With r2SCAN meta-GGA, we obtain for Nb9 Ni2 S6 in P6̄2m an ε_1 at 633 nm of 6.1 and an imaginary part of the dielectric function at 633 nm of 19. Calculations on Ag3 P1 Te4 in Pmn2₁ with HSE06 with spin-orbit coupling where it matters, averaged at 300 K, over all directions yield a HSE06 mean hole effective mass m_h* of 0.29 mₑ. Calculations on ordered ZrNb₀.₅Ta₀.₅N₂ in Pmm2 with r2SCAN meta-GGA yield a room-temperature resistivity of 38.0 μΩ-cm. With r²SCAN+U, we obtain for Sr3FeGe2O9 in P-3m1 an Im ε_inter at ħω = 3 eV of 2.8 and an Im ε_inter at ħω = 5 eV of 1.1. With r2SCAN meta-GGA, we obtain for Nb1 Rh3 Y2 in R3̄m a volume per atom of 18.7 A^3/atom. Calculations on Pr on the Y site (PrY) in Sr₂YTaO₆ (strontium yttrium tantalate) in P2₁/c (in the growth that favours it most) with r²SCAN with HSE06 band edges (remark: further charges may be stable) yield a ΔE_f(q = 0) with the Fermi energy at the VBM of 0.19 eV. With DFT (PBEsol), we obtain for a neutral As interstitial in In5AlAs6 in Pm (24-atom cell, from the pure elements) an energy of formation of 2.59 eV. With r²SCAN+rVV10, we obtain for Bi5 In1 Nb3 in P6/mmm a Nb 4d partial density of states at the Fermi level per eV per Nb atom of 0.75, an In 5s partial density of states at the Fermi level per eV per In atom of 0.022, an In 5p partial density of states at the Fermi level per eV per In atom of 1.29, a Bi 6s partial density of states at the Fermi level per eV per Bi atom of 0.032 and a Bi 6p partial density of states at the Fermi level per eV per Bi atom of 0.31. Calculations on PtSe₂ (platinum diselenide) in R3̄m with r2SCAN meta-GGA yield a calculated energy gap of 0.80 eV. In the lab, PtSe2 (1T, P-3m1) shows a band gap of 0.62 eV (film, bilayer, scanning tunneling spectroscopy). Calculations on Ca1 O10 Si3 Y2 in P1̄ with HSE06 hybrid DFT yield a calculated energy gap of 6.82 eV. With r2SCAN meta-GGA, we obtain for ZnAl₂S₄ (zinc thioaluminate) in I4̄ (at 600 K) a lattice thermal conductivity along the a axis of 6.2 W/mK, a κ_lat (b axis) of 6.2 W/mK and a lattice thermal conductivity κ_l in the c direction of 7.0 W/mK. With r2SCAN meta-GGA, we obtain for Au2 Sn3 in C2/m an average Bader charge of Au of -0.93 e and an average Bader charge of Sn of 0.62 e.